Calculated properties

At the r²SCAN+U level, mullite-type GdMn$_{2}$O$_{5}$ shows a mean Bader atomic volume of gadolinium of 13.9 Å3, a mean Bader atomic volume of manganese of 7.8 Å3 and a mean Bader atomic volume of oxygen of 12.0 Å3.
According to r2SCAN meta-GGA, YHf4Ru5 (P4/mmm) has a mean atomic volume of 17.4 Å³/atom.
At the MACE-MPA-0 (machine-learned potential) level, Al$_{7}$AsSb$_{6}$ (I$\bar{4}$m2) shows an E$_{form}$ of -0.20 eV/atom.
According to r²SCAN+U, Sr$_{2}$Co$_{3}$O$_{8}$ (P$\bar{1}$) has a minimum Co–O interatomic distance of 1.80 Å and a minimum Sr–O interatomic distance of 2.38 Å.
At the r2SCAN meta-GGA level, SrSi6N8 (Imm2) (at 300 K) shows a third-order anharmonic force in classically sampled thermal configurations as a percent of the harmonic force of 12, a percent 4-phonon contribution to τ⁻¹ of heat-carrying phonons of 10 and a percent of lattice heat conduction due to interband phonon tunneling of 3.
At the r2SCAN meta-GGA level, LiSc$_{5}$S$_{8}$ (F$\bar{4}$3m) shows an E$_{form}$ of -2.10 eV/atom.
At the r2SCAN meta-GGA level, La$_{2}$Pd$_{3}$InGa$_{4}$ (P$\bar{4}$m2) shows a real permittivity ε′ at 633 nm of -4.6 and an imaginary relative permittivity (2nk) at 633 nm of 16.
According to r2SCAN meta-GGA, Mg$_{3}$Pd$_{4}$Bi (R$\bar{3}$m) has a bismuth electric field gradient (V$_{zz}$) of 1.76 ×10²¹ V/m², an EFG asymmetry parameter η at the Bi site of 0.00, a Bi quadrupolar coupling constant C$_{Q}$ (absolute value) of 18.0 MHz and a frequency of the uppermost Bi NQR line of 2.99 MHz.
At the r²SCAN+rVV10 shifted to the HSE06 gap level, YInTe2 (P2/m) shows a calculated offset of the absorption onset above the band gap of 0.60 eV, an optical absorption edge at 10 μm⁻¹ (direct transitions only) of 2.08 eV, an α$_{dir}$(589 nm) of 11 per μm and a limiting efficiency of a 0.5-micrometre-thick solar cell based on the direct absorption spectrum of 17.0 %.
At the r2SCAN meta-GGA level, Ni$_{3}$SnSe$_{4}$ (C2) shows an E$_{form}$ of -0.26 eV/atom.
According to r2SCAN meta-GGA, FeNi$_{7}$ (Fm$\bar{3}$m) has an elastic stiffness constant C$_{11}$ of 300 GPa, an elastic stiffness constant C$_{12}$ of 172 GPa and an elastic stiffness constant C$_{44}$ of 143 GPa.
At the r²SCAN with HSE06 band edges level, Ni on In's site in In(SeO3)(OH) (P-1) (site 2i at 0.11 0.02 0.19) (remark: further charges may be stable) shows an emission linewidth at room temperature for electron capture by the 0 charge state of 0.66 eV.
According to r2SCAN meta-GGA, Pd3Tl2Se2 (R-3m) has an E$_{form}$ of -0.40 eV/atom.
At the DFT-LDA level, AgCuAl$_{2}$S$_{4}$ (I$\bar{4}$2m) shows a m$_{h}$* (harmonic average over directions) of 0.580 mₑ.
At the DFT (PBEsol) level, PNO (I2$_{1}$2$_{1}$2$_{1}$) shows a transverse acoustic velocity v$_{T}$ in polycrystalline form of 4.434 km s⁻¹ and a Debye temperature derived from elastic moduli of 620.8 K.
According to r2SCAN meta-GGA, SrPd2Al (Pmmn) has an ω$_{p}$ (E ∥ a) of 5.7 eV, a plasma energy ħω_p in the b direction of 5.1 eV and a ħω_p,c of 2.3 eV.
According to r²SCAN + SOC, electron transport in Zn$_{2}$Si$_{2}$As$_{3}$P (C2) has a S at carrier concentration 1e+18 cm⁻³ and T = 900 K of -649 μV/K, a S at carrier concentration 1e+19 cm⁻³ and T = 900 K of -452 μV/K, a S at carrier concentration 1e+20 cm⁻³ and T = 900 K of -261 μV/K and a S at carrier concentration 1e+21 cm⁻³ and T = 900 K of -116 μV/K.
At the r²SCAN+U+rVV10 level, Cs$_{2}$AgCrCl$_{6}$ (P$\bar{3}$m1) shows an E above hull of 15 meV/atom and a volumetric mass density of 3.83 g/cm³.
At the r²SCAN+rVV10 level, Sc(NH$_{3}$)$_{2}$Cl$_{3}$ (P$\bar{1}$) shows an E above hull of 0.0 meV/atom, a cohesive energy per atom of 3.82 eV/atom and a volumetric mass density of 1.95 g/cm³.
At the DFT (PBEsol) level, Sn$_{8}$S$_{3}$Se$_{4}$Te (R3m) (with the lattice vectors of Ge$_{8}$S$_{3}$Se$_{4}$Te) (remark: doubtful: it relaxed to a cell whose proportions differ from the given one's by over 8%) shows an electronic density of states near the Fermi level (within about 0.4 eV) of 0.161 states/eV per atom.
According to HSE06+BSE, Ge$_{2}$H$_{4}$O$_{2}$SSe (Pc) has an exciton binding energy (lowest direct state) of 0.675 eV and a 589 nm refractive index with excitonic contributions included of 2.272.
According to DFT (PBEsol), CdZn3Se4 (R3m) (+2.4% biaxial strain in the (11-20) plane) (remark: without LO-TO splitting) has a maximum zone-center phonon frequency (no LO-TO splitting) of 223 1/cm.
According to r2SCAN meta-GGA, the 119Sn Mössbauer parameters of Mg$_{8}$Sn$_{2}$Bi (C2/m) has a chemical isomer shift of tin relative to SnO$_{2}$ or CaSnO$_{3}$ of 2.10 mm/s, a QS(Sn) of 0.58 mm/s, a tin electric field gradient (V$_{zz}$) of -6.33 ×10²¹ V/m² and an EFG asymmetry parameter η at the Sn site of 0.83.
According to r2SCAN meta-GGA, ZrPdCu$_{2}$ (Pmmn) has a mean net atomic charge of Zr from Bader analysis of 1.68 e, a mean net atomic charge of Pd from Bader analysis of -0.95 e and a mean net atomic charge of Cu from Bader analysis of -0.36 e.